| crystal | symmetry | functional | result |
|---|---|---|---|
| BaYCoMnO5 | Cm | r2SCAN+U | unit-cell volume (18 atoms) 230.8 Å³; volume per atom 12.82 Å³ |
| CrTc9As19Te | Pm | r2SCAN+rVV10 | unit-cell volume (30 atoms) 531.0 Å³; volume per atom 17.70 Å³ |
| Ba2IrCu | R3m | PBEsol | unit-cell volume (hexagonal axes, Z = 3) 401.6 Å³ |
| Mg3Cu2Zn2P4 | P-3m1, trigonal | PBEsol | unit-cell volume (11 atoms) 176.5 Å³ |
| rhombohedral Al4C3 | - | PBEsol | unit-cell volume (hexagonal axes) 241.2 Å³; number of atoms in the cell 21; volume per atom 11.48 Å³ |
| MgVF5 | C2/c | r2SCAN | unit-cell volume 341.6 Å³; number of formula units Z 4; volume per atom 12.20 Å³ |
| Ag9InSnBi | Amm2, orthorhombic | MACE-MPA-0 (machine-learned potential) | unit-cell volume 481.1 Å³; number of formula units Z 2 |
| Ba3Sn2O5(OH)4 | C2/m | r2SCAN+rVV10 | unit-cell volume (36 atoms) 428.0 Å³; volume per atom 11.89 Å³ |
| CaReF6 | Fm-3m, cubic | r2SCAN | unit-cell volume 592.6 Å³; number of formula units Z 4 |
| Rb3Ag3Sb2 | R-3m | PBEsol | unit-cell volume (hexagonal axes, Z = 3) 779.2 Å³ |
| ordered Al2Sb0.5As0.5Bi | I-4, tetragonal | PBE0 | unit-cell volume 459.8 Å³; number of atoms in the cell 16 |
| GaAlP2 | P3m1 | r2SCAN | unit-cell volume 81.70 Å³; number of formula units Z 1 |
| ThAsTe | P4/nmm, tetragonal | PBEsol | unit-cell volume (Z = 2) 158.5 Å³ |
| GdMg2Ru | Cmcm, orthorhombic | r2SCAN | unit-cell volume (Z = 4) 344.5 Å³ |
| BiSnF5 | Pbca, orthorhombic | r2SCAN+rVV10 | unit-cell volume 850.1 Å³; number of formula units Z 8 |
| NaMgP | P6_3mc, hexagonal | PET-MAD-S 1.6 (machine-learned potential) | unit-cell volume (Z = 2) 149.7 Å³ |